First-principles data

Task: estimate the DFT (r2SCAN) result for LaZnCu4 (space group F-43m).
Answer: density of electronic states g(E) within roughly 0.2 eV on either side of the Fermi level 0.470 states/eV per atom, Drude plasma energy ħω_p averaged over directions 4.336 eV and product of resistivity and electron mean free path, averaged over directions 12.74 10⁻¹⁶ Ω m²

Q: What does rVV10 give for GeSbTe3 (space group R3m) (-1.6% uniaxial strain parallel to [1-100])?
A: The density of electronic states g(E) within roughly 0.2 eV on either side of the Fermi level is 0.606 states/eV per atom, the strain energy per atom is 0.808 meV/atom and the applied uniaxial stress (σ > 0 for tension) is -0.497 GPa.

Q: What does DFT (r2SCAN) give for KCaHf2O6 (space group Cmmm)?
A: The density of electronic states g(E) within roughly 0.2 eV on either side of the Fermi level is 0.656 states/eV per atom.

Q: What does hybrid DFT (HSE06) give for ScSe (space group P63mc)?
A: The density of electronic states g(E) within roughly 0.2 eV on either side of the Fermi level is 1.364 states/eV per atom and the Fermi velocity averaged over the Fermi surface is 1.668 10⁵ m/s.